Computed values

When wurtz-stannite Cu2FeSiS4 is calculated with r²SCAN, the magnetic moment is 0.0 μB per atom.